Task: estimate the r²SCAN+rVV10 result for C2H6N2O (P2_12_12_1, orthorhombic).
Answer: average net Bader charge per C atom 0.60 e, average net Bader charge per H atom 0.29 e, average net Bader charge per O atom -0.85 e and average net Bader charge per N atom -1.05 e

Task: estimate the r²SCAN+rVV10 result for AuCsORb2 (P4/mmm, tetragonal).
Answer: average net Bader charge per Cs atom 0.74 e, average net Bader charge per Rb atom 0.78 e, average net Bader charge per Au atom -0.81 e and average net Bader charge per O atom -1.48 e

Q: What does DFT (r2SCAN) give for Fe2Si7U3 (Cmmm, orthorhombic)?
A: The average net Bader charge per U atom is 1.39 e, the average net Bader charge per Fe atom is -0.82 e and the average net Bader charge per Si atom is -0.36 e.

Task: estimate the DFT (r2SCAN) result for wurtzite-derived cadmium germanium nitride.
Answer: average net Bader charge per Cd atom 1.06 e, average net Bader charge per Ge atom 2.09 e and average net Bader charge per N atom -1.58 e

Task: estimate the r²SCAN+rVV10 result for Cl4F2K2Sn (C2/m, monoclinic).
Answer: average net Bader charge per K atom 0.89 e, average net Bader charge per Sn atom 2.38 e, average net Bader charge per Cl atom -0.65 e and average net Bader charge per F atom -0.77 e

Q: What does DFT (r2SCAN) give for GaMn5V6 (Immm, orthorhombic)?
A: The average net Bader charge per V atom is 0.62 e, the average net Bader charge per Mn atom is -0.56 e and the average net Bader charge per Ga atom is -0.88 e.

Q: What does DFT (r2SCAN) give for Ti3Nb2Rh2 (I4/mmm)?
A: The average net Bader charge per Ti atom is 1.23 e, the average net Bader charge per Nb atom is -0.32 e and the average net Bader charge per Rh atom is -1.52 e.

Task: estimate the DFT (r2SCAN) result for Al4Ca2Pd3Zn (P-4m2, tetragonal).
Answer: average net Bader charge per Ca atom 1.42 e, average net Bader charge per Pd atom -2.43 e, average net Bader charge per Zn atom -0.95 e and average net Bader charge per Al atom 1.35 e

Q: What does DFT (r2SCAN) give for Al3Cu4 (R-3, rhombohedral)?
A: The average net Bader charge per Cu atom is -1.17 e and the average net Bader charge per Al atom is 1.57 e.

Task: estimate the DFT (r2SCAN) result for IrMnTiZn (F-43m, cubic).
Answer: average net Bader charge per Ti atom 1.37 e, average net Bader charge per Mn atom 0.42 e, average net Bader charge per Ir atom -1.88 e and average net Bader charge per Zn atom 0.08 e

Q: What does DFT (r2SCAN) give for antiperovskite Fe3NNi?
A: The average net Bader charge per Fe atom is 0.63 e, the average net Bader charge per Ni atom is -0.34 e and the average net Bader charge per N atom is -1.56 e.

Task: estimate the r²SCAN+rVV10 result for La6PSb2Se3 (C2/m, monoclinic).
Answer: average net Bader charge per La atom 1.59 e, average net Bader charge per Sb atom -1.65 e, average net Bader charge per P atom -1.89 e and average net Bader charge per Se atom -1.45 e

Q: What does r²SCAN+rVV10 give for C12H14Br2N2PdS (P-1, triclinic)?
A: The average net Bader charge per N atom is -1.33 e, the average net Bader charge per H atom is 0.08 e, the average net Bader charge per Pd atom is 0.46 e, the average net Bader charge per C atom is 0.16 e, the average net Bader charge per S atom is 0.13 e and the average net Bader charge per Br atom is -0.54 e.

Q: What does DFT (r2SCAN) give for FePt2 (Cmcm, orthorhombic)?
A: The average net Bader charge per Fe atom is 0.90 e and the average net Bader charge per Pt atom is -0.45 e.

Q: What does r²SCAN+rVV10 give for AlClK6Te4 (P6_3mc, hexagonal)?
A: The average net Bader charge per K atom is 0.80 e, the average net Bader charge per Al atom is 1.99 e, the average net Bader charge per Te atom is -1.48 e and the average net Bader charge per Cl atom is -0.87 e.

Q: What does DFT (r2SCAN) give for FrOsF6 (R-3m)?
A: The average net Bader charge per Fr atom is 0.99 e, the average net Bader charge per Os atom is 2.76 e and the average net Bader charge per F atom is -0.62 e.

Q: What does DFT (r2SCAN) give for IrY (Pnma, orthorhombic)?
A: The average net Bader charge per Y atom is 1.68 e and the average net Bader charge per Ir atom is -1.68 e.

Task: estimate the DFT (r2SCAN) result for Ti2MnSi2 (Immm).
Answer: average net Bader charge per Ti atom 1.30 e, average net Bader charge per Mn atom -0.08 e and average net Bader charge per Si atom -1.26 e

Q: What does r²SCAN+U give for F6FrNp (P-1, triclinic)?
A: The average net Bader charge per Fr atom is 0.97 e, the average net Bader charge per Np atom is 3.04 e and the average net Bader charge per F atom is -0.67 e.

Task: estimate the DFT (r2SCAN) result for PuPt4Ag (F-43m).
Answer: average net Bader charge per Pu atom 1.66 e, average net Bader charge per Pt atom -0.45 e and average net Bader charge per Ag atom 0.14 e

Q: What does DFT (r2SCAN) give for chalcopyrite zinc germanium arsenide (I-42d, tetragonal)?
A: The average net Bader charge per Zn atom is 0.57 e, the average net Bader charge per Ge atom is 0.53 e and the average net Bader charge per As atom is -0.55 e.

Task: estimate the r²SCAN+rVV10 result for C30H24CdN4O8 (P-1, triclinic).
Answer: average net Bader charge per N atom -1.34 e, average net Bader charge per H atom 0.21 e, average net Bader charge per Cd atom 1.35 e, average net Bader charge per C atom 0.30 e and average net Bader charge per O atom -1.26 e

Q: What does r²SCAN+rVV10 give for Ca3I3P (I4_132, cubic)?
A: The average net Bader charge per Ca atom is 1.48 e, the average net Bader charge per P atom is -2.06 e and the average net Bader charge per I atom is -0.79 e.

Task: estimate the DFT (r2SCAN) result for Ca2O17P6 (P2_1, monoclinic).
Answer: average net Bader charge per Ca atom 1.70 e, average net Bader charge per P atom 3.88 e and average net Bader charge per O atom -1.57 e